First-principles data

| formula | space group | theory | net magnetization [μB/atom] |
|---|---|---|---|
| rhombohedral Pt5CoFe | R3m, No. 160 | BLYP | 0.9 |